compound, symmetry, method, result
MgPtAu, #8, r2SCAN, product of resistivity and electron mean free path along the least favourable axis 19.1 ×10⁻¹⁶ Ω m²
Zr6NiAl2, #189, r2SCAN, product of resistivity and electron mean free path along the least favourable axis 24.2 ×10⁻¹⁶ Ω m²
SrNiIn3, #107, r2SCAN, product of resistivity and electron mean free path along the least favourable axis 15.0 ×10⁻¹⁶ Ω m²
CoRuIr4, Cmc21, r2SCAN, product of resistivity and electron mean free path along the least favourable axis 14.7 ×10⁻¹⁶ Ω m²
Ba4Pt2Au, #122, r2SCAN, product of resistivity and electron mean free path along the least favourable axis 35.3 ×10⁻¹⁶ Ω m²
BaRh2Ga9, #191, r2SCAN, product of resistivity and electron mean free path along the least favourable axis 38.0 ×10⁻¹⁶ Ω m²
CaIr12B6, #166, r2SCAN, product of resistivity and electron mean free path along the least favourable axis 16.8 ×10⁻¹⁶ Ω m²
Mg2Cu4Al3, Cmce, r2SCAN, product of resistivity and electron mean free path along the least favourable axis 15.1 ×10⁻¹⁶ Ω m²
Sc2AgZn16, #160, r2SCAN, product of resistivity and electron mean free path along the least favourable axis 21.6 ×10⁻¹⁶ Ω m²
Cu6Au5Sb, #71, r2SCAN, product of resistivity and electron mean free path along the least favourable axis 13.8 ×10⁻¹⁶ Ω m²
VFeNiGa, #119, r2SCAN, product of resistivity and electron mean free path along the least favourable axis 14.2 ×10⁻¹⁶ Ω m²
WNi4Pt5, #123, r2SCAN, product of resistivity and electron mean free path along the least favourable axis 32.8 ×10⁻¹⁶ Ω m²
Ca2Pd5As2, P4/mmm, r2SCAN, product of resistivity and electron mean free path along the least favourable axis 20.2 ×10⁻¹⁶ Ω m²
TiVMo2, #123, r2SCAN, product of resistivity and electron mean free path along the least favourable axis 5.60 ×10⁻¹⁶ Ω m²
CuNiGeS4, #74, r2SCAN, product of resistivity and electron mean free path along the least favourable axis 62.4 ×10⁻¹⁶ Ω m²; charge-current spin polarization Pj 100 %
Y2Pt4AgGa3, #115, r2SCAN, product of resistivity and electron mean free path along the least favourable axis 20.1 ×10⁻¹⁶ Ω m²
Ti2Nb3Pd, P-1, r2SCAN, product of resistivity and electron mean free path along the least favourable axis 20.0 ×10⁻¹⁶ Ω m²; charge-current spin polarization Pj -1 %
CaPt5As2, #71, r2SCAN, product of resistivity and electron mean free path along the least favourable axis 27.0 ×10⁻¹⁶ Ω m²
CaRh4As2, #136, r2SCAN, product of resistivity and electron mean free path along the least favourable axis 25.7 ×10⁻¹⁶ Ω m²
YbAgGe, #189, r2SCAN, product of resistivity and electron mean free path along the least favourable axis 22.5 ×10⁻¹⁶ Ω m²; charge-current spin polarization Pj 27 %
Pd14AuSn, #38, r2SCAN, product of resistivity and electron mean free path along the least favourable axis 17.9 ×10⁻¹⁶ Ω m²; charge-current spin polarization Pj 14 %
InSbSe2, #166, r2SCAN+rVV10, product of resistivity and electron mean free path along the least favourable axis 216 ×10⁻¹⁶ Ω m²
Y2Sc5, C2/m, r2SCAN, product of resistivity and electron mean free path along the least favourable axis 45.1 ×10⁻¹⁶ Ω m²
La3IrPt2Zn3, #189, r2SCAN, product of resistivity and electron mean free path along the least favourable axis 22.6 ×10⁻¹⁶ Ω m²
BaAu4In2Ga, #166, r2SCAN, product of resistivity and electron mean free path along the least favourable axis 60.1 ×10⁻¹⁶ Ω m²
Mg2Au9Zn3, #21, r2SCAN, product of resistivity and electron mean free path along the least favourable axis 14.3 ×10⁻¹⁶ Ω m²
LaAgIn3, #107, r2SCAN, product of resistivity and electron mean free path along the least favourable axis 73.5 ×10⁻¹⁶ Ω m²
Ti2NbRh, #123, r2SCAN, product of resistivity and electron mean free path along the least favourable axis 15.5 ×10⁻¹⁶ Ω m²
La4SiAsTe2, P2/m, r2SCAN+rVV10, product of resistivity and electron mean free path along the least favourable axis 34.8 ×10⁻¹⁶ Ω m²
TiNi6Al6, Immm, r2SCAN, product of resistivity and electron mean free path along the least favourable axis 28.2 ×10⁻¹⁶ Ω m²; charge-current spin polarization Pj -4 %
Sc3Cu, #63, r2SCAN, product of resistivity and electron mean free path along the least favourable axis 39.4 ×10⁻¹⁶ Ω m²; charge-current spin polarization Pj -10 %
La2NbIr4Si3, #115, r2SCAN, product of resistivity and electron mean free path along the least favourable axis 54.1 ×10⁻¹⁶ Ω m²; charge-current spin polarization Pj -7 %